Simulation summary

At the PET-OMAD-S (machine-learned potential) level, LiCuS (space group P4_2/mmc) shows a cell volume V (Z = 2) of 83.13 Å³.
According to PBEsol, ordered Sc0.2In0.4Al0.2Ga0.2N (space group Cm) has a cell volume V (20 atoms) of 264.8 Å³.
According to SevenNet-l3i5 (machine-learned potential), HInO2 (space group Pmn2_1) has a cell volume V of 83.28 Å³ and a number of atoms in the cell of 8.
At the SevenNet-0 (machine-learned potential) level, HfZr3InBi (space group Amm2) shows a cell volume V of 277.9 Å³ and a number of formula units Z of 2.
According to LDA, SnMoO5 (space group Amm2) has a cell volume V of 190.2 Å³ and a number of formula units Z of 2.
According to PET-MAD-S 1.6 (machine-learned potential), ordered Cs0.5Rb0.5LiS (space group P4mm) has a cell volume V of 149.1 Å³ and a number of atoms in the cell of 6.
According to r2SCAN, Li6UZr2N6 (space group P-31m) has a cell volume V (Z = 1) of 159.0 Å³ and a volume per atom of 10.60 Å³.
At the r2SCAN level, TaNi5 (space group F-43m) shows a cell volume V (Z = 4) of 277.0 Å³ and a volume per atom of 11.54 Å³.
At the r2SCAN level, SrAlAmO4 (space group I4mm) shows a cell volume V (14 atoms) of 171.6 Å³.
According to r2SCAN+U, K2Fe2MoO5 (space group C2) has a cell volume V (40 atoms) of 500.0 Å³.
At the PBEsol level, K2MnI5 (space group I4mm) shows a cell volume V of 651.6 Å³ and a number of atoms in the cell of 16.
At the r2SCAN+D3 level, Li2In2SiS6 (space group Cc) shows a cell volume V of 953.5 Å³, a number of formula units Z of 4 and a volume per atom of 21.67 Å³.
According to HSE06, ZnGeMoO6 (space group Pbcn) has a cell volume V of 370.4 Å³ and a number of formula units Z of 4.
According to r2SCAN+rVV10, chalcopyrite GaAlN2 has a cell volume V of 173.4 Å³ and a number of formula units Z of 4.
At the r2SCAN level, Mg2GeSe4 (space group I-42m) shows a cell volume V (Z = 2) of 386.3 Å³.
According to r2SCAN, CuBe2InS4 (space group I-42m) has a cell volume V of 281.8 Å³, a number of atoms in the cell of 16 and a volume per atom of 17.61 Å³.
At the r2SCAN+rVV10 level, Y2PtSe5 (space group C2/m) shows a cell volume V of 435.7 Å³ and a number of formula units Z of 2.
According to PBEsol, CdHgZnSe3 (space group P3m1) has a cell volume V of 158.9 Å³ and a number of atoms in the cell of 6.
At the r2SCAN+rVV10 level, LaYO3 (lanthanum yttrium oxide) (space group P2_1/m) shows a cell volume V (10 atoms) of 185.0 Å³.
According to MACE-MPA-0 (machine-learned potential), GeHf2N4 (space group P21/m) has a cell volume V (14 atoms) of 206.5 Å³ and a volume per atom of 14.75 Å³.
According to r2SCAN, MgPdPtCu (space group F-43m) has a cell volume V (16 atoms) of 227.8 Å³.
According to PBEsol, Li2SiO3 (lithium metasilicate) (space group C222_1) has a cell volume V (Z = 4) of 233.8 Å³.
According to r2SCAN+rVV10, Zr3Rh2Cu (space group P4/mmm) has a cell volume V of 104.1 Å³, a number of atoms in the cell of 6 and a volume per atom of 17.35 Å³.
According to MACE-MPA-0 (machine-learned potential), Ba3NBi (space group P63/mmc) has a cell volume V (10 atoms) of 358.4 Å³.